Simulation summary

Formula & Space group & Functional & Result \\
\hline
orthorhombic Al$_{2}$GeS$_{4}$ & Cccm & r2SCAN & electric field gradient (EFG) V$_{zz}$ at aluminum nuclei -1.42 ×10²¹ V/m²; η of the EFG at Al 0.42; Al NQCC (absolute value) 5.03 MHz; highest nuclear quadrupole resonance frequency of aluminum 1.46 MHz; electric field gradient (EFG) V$_{zz}$ at germanium nuclei -1.77 ×10²¹ V/m²; η of the EFG at Ge 0.64 \\
tetragonal Sr$_{2}$CuCrO$_{3}$S & P4/nmm & r2SCAN & electric field gradient (EFG) V$_{zz}$ at copper nuclei 0.16 ×10²¹ V/m²; η of the EFG at Cu 0.00; Cu NQCC (absolute value) 0.853 MHz; highest nuclear quadrupole resonance frequency of copper 0.427 MHz; electric field gradient (EFG) V$_{zz}$ at chromium nuclei 6.98 ×10²¹ V/m²; η of the EFG at Cr 0.00 \\
orthorhombic YZn$_{6}$Ga$_{6}$ & Immm & r2SCAN & electric field gradient (EFG) V$_{zz}$ at yttrium nuclei 1.18 ×10²¹ V/m²; η of the EFG at Y 0.75 \\
orthorhombic CsCo$_{2}$PaO$_{6}$ & Cmcm & r2SCAN+U & electric field gradient (EFG) V$_{zz}$ at cesium nuclei -13.3 ×10²¹ V/m²; η of the EFG at Cs 0.95; Cs NQCC (absolute value) 1.10 MHz; highest nuclear quadrupole resonance frequency of cesium 0.213 MHz; electric field gradient (EFG) V$_{zz}$ at cobalt nuclei 8.83 ×10²¹ V/m²; η of the EFG at Co 0.77 \\
monoclinic Y$_{2}$MgRh$_{2}$ & C2/c & r2SCAN & electric field gradient (EFG) V$_{zz}$ at rhodium nuclei -12.6 ×10²¹ V/m²; η of the EFG at Rh 0.26 \\
AgGa5Se4S4 & P-42m & r2SCAN & electric field gradient (EFG) V$_{zz}$ at silver nuclei -5.83 ×10²¹ V/m²; η of the EFG at Ag 0.00; electric field gradient (EFG) V$_{zz}$ at selenium nuclei -29.6 ×10²¹ V/m²; η of the EFG at Se 0.39; electric field gradient (EFG) V$_{zz}$ at sulfur nuclei -10.6 ×10²¹ V/m²; η of the EFG at S 0.07 \\
trigonal (NH$_{4}$)$_{2}$SnF$_{6}$ & P$\bar{3}$m1 & r2SCAN+rVV10 & electric field gradient (EFG) V$_{zz}$ at fluorine nuclei 10.7 ×10²¹ V/m²; η of the EFG at F 0.02 \\
rhombohedral K$_{4}$BeBi$_{2}$ & R$\bar{3}$m & r2SCAN+rVV10 & electric field gradient (EFG) V$_{zz}$ at beryllium nuclei -1.04 ×10²¹ V/m²; η of the EFG at Be 0.00; Be NQCC (absolute value) 1.33 MHz; highest nuclear quadrupole resonance frequency of beryllium 0.663 MHz; electric field gradient (EFG) V$_{zz}$ at bismuth nuclei -3.44 ×10²¹ V/m²; η of the EFG at Bi 0.00 \\
orthorhombic Zr$_{2}$(PO$_{4}$)$_{3}$ & Pbcn & r2SCAN & electric field gradient (EFG) V$_{zz}$ at zirconium nuclei 2.69 ×10²¹ V/m²; η of the EFG at Zr 0.63; Zr NQCC (absolute value) 11.5 MHz; highest nuclear quadrupole resonance frequency of zirconium 3.22 MHz \\
tetragonal Ru$_{2}$In$_{2}$Ga & P4/mbm & r2SCAN & electric field gradient (EFG) V$_{zz}$ at ruthenium nuclei 3.49 ×10²¹ V/m²; η of the EFG at Ru 0.31; Ru NQCC (absolute value) 38.8 MHz; highest nuclear quadrupole resonance frequency of ruthenium 11.4 MHz; electric field gradient (EFG) V$_{zz}$ at indium nuclei -15.6 ×10²¹ V/m²; η of the EFG at In 0.99 \\
monoclinic GaSbO$_{4}$ (gallium antimonate) & P2$_{1}$/c & r2SCAN & electric field gradient (EFG) V$_{zz}$ at gallium nuclei -3.58 ×10²¹ V/m²; η of the EFG at Ga 0.22; Ga NQCC (absolute value) 14.8 MHz; highest nuclear quadrupole resonance frequency of gallium 7.47 MHz; electric field gradient (EFG) V$_{zz}$ at antimony nuclei -12.4 ×10²¹ V/m²; η of the EFG at Sb 0.15 \\
BaCu2Al3 & P6/mmm & r2SCAN & electric field gradient (EFG) V$_{zz}$ at barium nuclei 7.70 ×10²¹ V/m²; η of the EFG at Ba 0.00; Ba NQCC (absolute value) 44.0 MHz; highest nuclear quadrupole resonance frequency of barium 22.0 MHz; electric field gradient (EFG) V$_{zz}$ at copper nuclei -1.34 ×10²¹ V/m²; η of the EFG at Cu 0.00 \\
Zn6InGa8 & R-3 & r2SCAN & electric field gradient (EFG) V$_{zz}$ at zinc nuclei -2.88 ×10²¹ V/m²; η of the EFG at Zn 0.47; Zn NQCC (absolute value) 8.50 MHz; highest nuclear quadrupole resonance frequency of zinc 2.45 MHz; electric field gradient (EFG) V$_{zz}$ at indium nuclei -6.74 ×10²¹ V/m²; η of the EFG at In 0.00 \\
monoclinic CsNb(PO$_{4}$)$_{2}$ & C2/m & r2SCAN & electric field gradient (EFG) V$_{zz}$ at cesium nuclei 4.42 ×10²¹ V/m²; η of the EFG at Cs 0.43; Cs NQCC (absolute value) 0.367 MHz; highest nuclear quadrupole resonance frequency of cesium 0.077 MHz; electric field gradient (EFG) V$_{zz}$ at niobium nuclei 2.77 ×10²¹ V/m²; η of the EFG at Nb 0.79 \\
tetragonal Nb$_{2}$Rh$_{3}$Zn & P4/mmm & r2SCAN & electric field gradient (EFG) V$_{zz}$ at niobium nuclei -0.15 ×10²¹ V/m²; η of the EFG at Nb 0.00; Nb NQCC (absolute value) 1.17 MHz; highest nuclear quadrupole resonance frequency of niobium 0.195 MHz; electric field gradient (EFG) V$_{zz}$ at zinc nuclei -0.40 ×10²¹ V/m²; η of the EFG at Zn 0.00 \\
orthorhombic Cs$_{2}$MgZnAs$_{2}$ & Ibam & r2SCAN+rVV10 & electric field gradient (EFG) V$_{zz}$ at arsenic nuclei -5.24 ×10²¹ V/m²; η of the EFG at As 0.51; As NQCC (absolute value) 39.4 MHz; highest nuclear quadrupole resonance frequency of arsenic 20.5 MHz \\
Sr2LuSbO6 & R-3 & r2SCAN & electric field gradient (EFG) V$_{zz}$ at oxygen nuclei 6.85 ×10²¹ V/m²; η of the EFG at O 0.21; O NQCC (absolute value) 4.24 MHz; highest nuclear quadrupole resonance frequency of oxygen 1.26 MHz \\
rhombohedral Tl$_{2}$AgScCl$_{6}$ & R$\bar{3}$ & r2SCAN+rVV10 & electric field gradient (EFG) V$_{zz}$ at thallium nuclei 5.18 ×10²¹ V/m²; η of the EFG at Tl 0.00; electric field gradient (EFG) V$_{zz}$ at silver nuclei 1.89 ×10²¹ V/m²; η of the EFG at Ag 0.00; electric field gradient (EFG) V$_{zz}$ at scandium nuclei 0.35 ×10²¹ V/m²; η of the EFG at Sc 0.00 \\
orthorhombic SrIr$_{2}$Al$_{3}$ & Cmcm & r2SCAN & electric field gradient (EFG) V$_{zz}$ at strontium nuclei -5.09 ×10²¹ V/m²; η of the EFG at Sr 0.55; Sr NQCC (absolute value) 37.6 MHz; highest nuclear quadrupole resonance frequency of strontium 6.11 MHz \\
AgIrO4 & P-1 & r2SCAN & electric field gradient (EFG) V$_{zz}$ at silver nuclei -3.99 ×10²¹ V/m² \\
orthorhombic BaLaIn$_{6}$ & Pmm2 & r2SCAN & electric field gradient (EFG) V$_{zz}$ at barium nuclei 2.31 ×10²¹ V/m²; η of the EFG at Ba 0.31; Ba NQCC (absolute value) 13.2 MHz; highest nuclear quadrupole resonance frequency of barium 6.70 MHz; electric field gradient (EFG) V$_{zz}$ at lanthanum nuclei 2.52 ×10²¹ V/m²; η of the EFG at La 0.47 \\
orthorhombic TlLuBeS$_{3}$ & Cmcm & r2SCAN & electric field gradient (EFG) V$_{zz}$ at thallium nuclei 4.20 ×10²¹ V/m²; η of the EFG at Tl 0.74; electric field gradient (EFG) V$_{zz}$ at lutetium nuclei 9.86 ×10²¹ V/m²; η of the EFG at Lu 0.27; Lu NQCC (absolute value) 832 MHz; highest nuclear quadrupole resonance frequency of lutetium 177 MHz \\
garnet-type Li$_{3}$Nd$_{3}$W$_{2}$O$_{12}$ & - & r2SCAN & electric field gradient (EFG) V$_{zz}$ at oxygen nuclei -1.33 ×10²¹ V/m²; η of the EFG at O 0.51; O NQCC (absolute value) 0.822 MHz; highest nuclear quadrupole resonance frequency of oxygen 0.236 MHz \\
triclinic NaLa(SeO$_{4}$)$_{2}$ & P$\bar{1}$ & r2SCAN & electric field gradient (EFG) V$_{zz}$ at sodium nuclei 0.92 ×10²¹ V/m²; η of the EFG at Na 0.23; Na NQCC (absolute value) 2.31 MHz; highest nuclear quadrupole resonance frequency of sodium 1.16 MHz; electric field gradient (EFG) V$_{zz}$ at lanthanum nuclei 11.3 ×10²¹ V/m²; η of the EFG at La 0.74 \\